Simulation summary

In experiments on ZrCo2 (Fd-3m), the Debye temperature is 420 K (from elastic constants). When cubic Laves phase ZrCo₂ is calculated with EAM (force field), the polycrystalline longitudinal sound velocity is 5.451 km/s, the transverse sound velocity vt of the polycrystalline aggregate is 2.771 km/s and the θD from elastic constants is 384.7 K. When cubic TaNi₃ [#221] (same cell size and shape as TaRh₃) is calculated with PET-OMat-S (machine-learned potential), the polycrystalline longitudinal sound velocity is 3.421 km/s, the transverse sound velocity vt of the polycrystalline aggregate is 1.629 km/s and the θD from elastic constants is 222.5 K. We ran PBEsol on monoclinic HgIn₂Te₂Se₂ [#3] and found that its polycrystalline longitudinal sound velocity is 2.821 km/s, its transverse sound velocity vt of the polycrystalline aggregate is 1.525 km/s and its θD from elastic constants is 160.3 K. When BaCaAuP [F-43m] is calculated with PET-OMAD-S (machine-learned potential), the polycrystalline longitudinal sound velocity is 3.325 km/s, the transverse sound velocity vt of the polycrystalline aggregate is 1.650 km/s and the θD from elastic constants is 186.9 K.